Computed values

SnBaB12 (No. 225) was studied in r²SCAN, where its VB1–VB2 splitting equals 1.00 eV.
Within r2SCAN+rVV10 shifted to the HSE06 gap, AgYSrCl6 (No. 163) is found to have an ordinary-ray index of refraction at a wavelength of 589 nm of 1.77 and a refractive index at 589 nm for light polarized along c of 1.76.
Within r²SCAN, Cu2GaAlSe2S2 (C2) (remark: signs depend on the cell's orientation) is found to have a linear EO (Pockels) coefficient r43 of 1.64 pm/V, a linear EO (Pockels) coefficient r32 of 1.57 pm/V, a linear EO (Pockels) coefficient r61 of -1.32 pm/V, a linear EO (Pockels) coefficient r12 of -1.26 pm/V, a linear EO (Pockels) coefficient r22 of 0.39 pm/V and a linear EO (Pockels) coefficient r41 of 0.31 pm/V.
ordered Ba0.25Sr0.75Te (No. 221) was studied in r2SCAN+rVV10, where its vib. free energy (50 K) equals 16 meV per atom, its vib. free energy (100 K) equals 8 meV per atom, its vib. free energy (200 K) equals -23 meV per atom, its vib. free energy (298 K) equals -66 meV per atom, its vib. free energy (600 K) equals -243 meV per atom and its vib. free energy (1000 K) equals -537 meV per atom.
ordered PtSe0.2S0.8 (No. 84) (temperature: 600, bands: hse06, carriers: holes, doping: 19) was studied in r2SCAN's bands fitted to HSE06's (with spin-orbit coupling), where its E_g used (HSE06+SOC) equals 1.47 eV.
SnI2O6F2 (No. 4) (at 300 K) was studied in r2SCAN+rVV10, where its κ-weighted median phonon group velocity for transport along the least conductive direction equals 1.3 km/s and its median lifetime of the phonons responsible for heat conduction along the hardest heat-flow direction equals 18 ps.
Ti2LaSr3O8 (No. 1) was studied in r2SCAN+U, where its elastic stiffness constant C44 equals 60.6 GPa, its elastic stiffness constant C55 equals 33.7 GPa, its elastic stiffness constant C66 equals 84.0 GPa, its elastic stiffness constant C14 equals 1.8 GPa, its elastic stiffness constant C15 equals -10.4 GPa and its elastic stiffness constant C16 equals 5.2 GPa.
Within r2SCAN+U+rVV10, Cs2CoBr2F2 (C2/m) is found to have a saturation magnetization of 0.19 T.
CoRu5Nb2Ta2 (No. 8) was studied in PET-OMat-S (machine-learned potential), where its S-wave velocity of the polycrystalline material equals 2.811 km/s and its Debye temperature Θ_D from the average sound velocity equals 377.6 K.
Mg2HgSSe2 (No. 156) was studied in r²SCAN, where its lowest zone-center optical phonon frequency (negative if imaginary) equals 28.41 cm⁻¹.
Ca2YbRuO6 (P21/c) was studied in r²SCAN, where its V_zz at the Ca nucleus equals -2.42 ×10²¹ V/m², its quadrupole asymmetry parameter for calcium equals 0.45, its absolute value of eQV_zz/h at the calcium nucleus equals 2.38 MHz, its maximum calcium nuclear quadrupole resonance (NQR) frequency equals 0.500 MHz, its V_zz at the Ru nucleus equals -1.23 ×10²¹ V/m² and its quadrupole asymmetry parameter for ruthenium equals 0.57.
Within r²SCAN, the (1 0 3) surface plane of Ni2CaP2 (No. 139) (outermost layer Ni, subsurface P) is found to have an outward displacement of the outermost Ni atoms relative to the slab centre of -0.35 Å.
AlY5S4 (No. 87) was studied in r²SCAN, where its CIELAB lightness L* equals 69, its color coordinate a* equals 3, its CIE 1976 b* coordinate equals 6 and its C* value in CIELAB color space equals 7.
Within MS2, RhCaAs (No. 187) is found to have a D(E) averaged from about 0.2 eV below to about 0.2 eV above E_F of 0.736 states/eV per atom and an average v_F of 4.665 10⁵ m/s.
Within r²SCAN, HfAuCuIn (F-43m) (on the lattice of HfPdCuIn) is found to have a K_0 of 179 GPa.
VPb2O2F5 (No. 2) was studied in HSE, where its computed electronic band gap equals 3.9 eV.